DFT results

With r²SCAN, we obtain for CaMgGe (Pnma, No. 62) an average phonon frequency of the Ca atoms of 160 cm-1, an average phonon frequency of the Mg atoms of 223 cm-1 and an average phonon frequency of the Ge atoms of 135 cm-1.

Calculations on Li2B2STe2Se (C2) with GGA-PBEsol yield a mean atomic volume of 18.9 Å^3/atom.

With HSE06+SOC, we obtain for the AlSb–Al$_{0.625}$Ga$_{0.375}$Sb heterointerface grown on AlSb(001) a band offset CBM(Al$_{0.625}$Ga$_{0.375}$Sb) − CBM(AlSb) of -0.064 eV, a band offset VBM(AlSb) − VBM(Al$_{0.625}$Ga$_{0.375}$Sb) of -0.192 eV, a calculated bandgap of AlSb of 1.543 eV and a calculated bandgap of Al$_{0.625}$Ga$_{0.375}$Sb of 1.286 eV.

With r²SCAN, we obtain for TaFe$_3$ (R3m, No. 160) a density of electronic states at ε$_F$ of 0.71 per eV per atom.

With r2SCAN+rVV10, we obtain for Ag$_3$TeSe$_2$ (P2$_1$/m, No. 11) a 44 component of the elastic stiffness tensor in Voigt notation of 6.0 GPa, a 55 component of the elastic stiffness tensor in Voigt notation of 7.8 GPa, a 66 component of the elastic stiffness tensor in Voigt notation of 11.6 GPa, a 15 component of the elastic stiffness tensor in Voigt notation of 2.8 GPa, a 25 component of the elastic stiffness tensor in Voigt notation of 5.0 GPa and a 35 component of the elastic stiffness tensor in Voigt notation of -3.8 GPa.

Calculations on TmCd2 (P6/mmm) with r²SCAN yield a shear modulus of elasticity of 36.3 GPa, a Young's modulus of elasticity of 91.9 GPa, a Poisson's ratio σ of 0.26, a density of 9.33 g/cm^3, a modulus of hydrostatic compression of 63.1 GPa and a universal anisotropy of 0.33.

Calculations on C$_3$H$_3$O$_3$N$_2$Br (P2$_1$/m, No. 11) with r2SCAN+rVV10 yield a 11 component of the elastic stiffness tensor in Voigt notation of 17.6 GPa, a 12 component of the elastic stiffness tensor in Voigt notation of 4.5 GPa, a 13 component of the elastic stiffness tensor in Voigt notation of 15.4 GPa, a 22 component of the elastic stiffness tensor in Voigt notation of 22.4 GPa, a 23 component of the elastic stiffness tensor in Voigt notation of 3.5 GPa and a 33 component of the elastic stiffness tensor in Voigt notation of 51.5 GPa.

With r²SCAN, we obtain for Sc$_2$Zr$_8$O$_{19}$ (P-4m2, No. 115) (remark: signs depend on the cell's orientation) a d$_{31}$ (SHG) of 0.82 pm/V.

Calculations on dolomite-type CaSn(BO$_3$)$_2$ with r²SCAN yield an EFG tensor eigenvalue V$_{zz}$ for Ca of -2.22 ×10²¹ V/m², an asymmetry parameter η of the Ca EFG tensor of 0.00, a Ca quadrupolar coupling magnitude of 2.19 MHz, a Ca NQR frequency ν$_{NQR}$ (highest line) of 0.470 MHz, an EFG tensor eigenvalue V$_{zz}$ for Sn of -0.80 ×10²¹ V/m² and an asymmetry parameter η of the Sn EFG tensor of 0.00.

With HSE, we obtain for Fe3F8·2H2O (P-1) a calculated energy gap of 1.32 eV.

Calculations on Zr2(PO4)3 (R-3c) with r²SCAN yield a ΔE$_f$ of -2.80 eV per atom.

With r2SCAN+rVV10, we obtain for PtOF$_2$ (Pbcn, No. 60) a density of 8.50 g/cm^3, a decomposition energy ΔE$_d$ (compound minus competing phases) of 40 meV/atom and an E$_{coh}$ of 3.81 eV per atom.

With r2SCAN+SOC, we obtain for RhSe$_6$Cl$_3$ (R-3c, No. 167) a spin-splitting energy ΔE (VB) of 0.00 meV, an α (VB spin splitting) of 0.00 eV Å, a conduction-band spin splitting of 0.00 meV and a conduction-band spin-splitting constant α of 0.00 eV Å.

Calculations on RhSiTe (Pbca) with r²SCAN yield a density of 7.51 g/cm^3, a decomposition energy ΔE$_d$ (compound minus competing phases) of 10 meV/atom and an E$_{coh}$ of 4.69 eV per atom.

With r²SCAN, we obtain for ULi2K2S4 (C2/m) an EFG tensor eigenvalue V$_{zz}$ for K of -0.66 ×10²¹ V/m², an asymmetry parameter η of the K EFG tensor of 0.28, a K quadrupolar coupling magnitude of 0.956 MHz, a K NQR frequency ν$_{NQR}$ (highest line) of 0.485 MHz, an EFG tensor eigenvalue V$_{zz}$ for Li of -0.037 ×10²¹ V/m² and an asymmetry parameter η of the Li EFG tensor of 0.42.

With r²SCAN, we obtain for non-crystalline (HfO₂)₀.₆₈₄(Al₂O₃)₀.₃₁₆ (remark: a learned potential made the glass) a dielectric constant κ (static) of 14.8.

With PBEsol+SOC, we obtain for LuGaH$_4$F$_2$ (I4/mmm, No. 139) a calculated energy gap of 1.82 eV.

With r²SCAN, we obtain for Rb$_4$PtO$_4$ (C2/m, No. 12) an electron effective mass along a direction 24° from [101] of 46 m_e.

Calculations on Ir$_2$Ag (I4/mmm, No. 139) with HSE yield a mean atomic volume of 15.2 Å^3/atom.

With r²SCAN, we obtain for Sc3AgN (P4/mbm) a mean Bader effective charge Q$_B$ of Sc of 1.53 e, a mean Bader effective charge Q$_B$ of Ag of -2.54 e and a mean Bader effective charge Q$_B$ of N of -2.05 e.

Calculations on the largely disordered Be$_3$Nb/a-HfO$_2$ interface, with 2 O/nm² at the interface with r2SCAN with HSE06 band edges (remark: a learned potential made the glass; doubtful) yield a p-type Schottky barrier height of 4.233 eV.

With r2SCAN+rVV10, we obtain for Fd-3m LuIr2(110) on Fm-3m Au(110), fit 3 an ideal work of separation of 3.49 J/m2, a closest atomic contact across the interface of 2.60 Å and a work function of LuIr$_2$ minus that of Au of -0.135 eV.

Calculations on monolayer SnO on TiS2 with r2SCAN+rVV10 with HSE06 band edges (remark: this method failed a lab check: a barrier's change between two contacts, against spectra) yield an n-type Schottky barrier height of 3.221 eV and a p-type Schottky barrier height of 0.768 eV.

With r²SCAN, we obtain for IrCu$_7$ (P4/mmm, No. 123) a unit-cell parameter a of 3.643 Å, a cell parameter along the c axis of 7.176 Å, a density of 11.11 g/cm^3, an average nearest-neighbor distance of 2.536 Å, a minimum first-shell coordination distance d$_{min}$ of Ir of 2.576 Å and a longest Ir bond length in the first coordination shell of 2.592 Å.